Calculated properties

triclinic C7H6S5 (P-1) was studied in r²SCAN+rVV10, where its energy above the hull (EAH) equals 206 meV/atom, its E_coh equals 4.53 eV per atom and its crystallographic density Dx equals 1.75 g cm⁻³.
monoclinic Hg3Te2IBr (C2/m) was studied in r²SCAN+rVV10, where its per-atom electron population of the occupied Hg(5d) states equals 9.9, its centre of gravity of the occupied Hg 5d states with respect to the top of the valence band equals -6.30 eV, its per-atom electron population of the occupied Te(5s) states equals 1.9, its centre of gravity of the occupied Te 5s states with respect to the top of the valence band equals -10.93 eV, its per-atom electron population of the occupied Te(5p) states equals 4.5 and its centre of gravity of the occupied Te 5p states with respect to the top of the valence band equals -2.23 eV.
Within DFT-r2SCAN, Pt2PdAl (P4/mbm) is found to have a D(E) averaged from about 0.4 eV below to about 0.4 eV above EF of 0.563 states/eV per atom.
Within DFT-HSE06, monoclinic Al4(P2S6)3 (C2) is found to have a calculated band gap Eg of 3.2 eV.
Within PBE0, trigonal europium magnesium antimonide EuMg2Sb2 (P-3m1) is found to have an E_f of -0.9 eV per atom.
monoclinic FeAs2O6 (C2/m) was studied in r²SCAN+U, where its average phonon frequency of the Fe atoms equals 182 cm-1, its average phonon frequency of the As atoms equals 321 cm-1 and its average phonon frequency of the O atoms equals 521 cm-1.
Within DFT-r2SCAN, tetragonal SrIrPdSn2 intermetallic (P4/nmm) is found to have an ε′(633 nm) of -8.2 and an ε2 at 633 nm of 10.
monoclinic Mg3Cd3S2Te4 (Cm) was studied in PET-OMat-S (machine-learned potential), where its E_f equals -0.8 eV per atom.
triclinic copper manganese oxide Cu5Mn2O10 (P-1) was studied in r²SCAN+U, where its E_f equals -1.0 eV per atom.
Li4BiNiO6 (C2) was studied in r²SCAN+U, where its per-atom electron population of the occupied O(2p) states equals 5.1 and its centre of gravity of the occupied O 2p states with respect to the top of the valence band equals -2.69 eV.
orthorhombic titanium chromium antimonide Ti6CrSb2 (Amm2) was studied in PBEsol+DMFT, where its largest persistent d-electron local moment in the paramagnet equals 0.229 Bohr magnetons, its largest instantaneous d-shell magnetic moment equals 1.976 Bohr magnetons and its quasiparticle mass renormalisation equals 1.245.
Within DFT-HSE06, MnTeI (Pmmn) is found to have a calculated Eg (one spin channel) of 1.97 eV.